Computed values

Task: estimate the r2SCAN+rVV10 result for orthorhombic KMgAuSe2 (space group No. 67).
Answer: effective hole mass parallel to a 0.48 m_0, mh* along c 1.5 m_0 and mh* along b 1.8 m_0

Q: What does DFT (r2SCAN) give for tetragonal SrPdAuAl2 (space group No. 129)?
A: The mean Bader effective charge QB of Sr is 1.40 e, the mean Bader effective charge QB of Pd is -2.49 e, the mean Bader effective charge QB of Au is -1.71 e and the mean Bader effective charge QB of Al is 1.40 e.

Q: What does DFT (r2SCAN) give for Ca2GaGeN (space group P21/m)?
A: The band gap pressure coefficient is -10.2 meV/GPa, the calculated dE_g/d ln V is 0.60 eV, the calculated direct-gap volume deformation potential aV is 0.87 eV and the bulk modulus (K) is 58.5 GPa.

Q: What does hybrid DFT (HSE06) give for rhombohedral FrNb3O8 (space group No. 167)?
A: The calculated E_gap is 4.2 eV.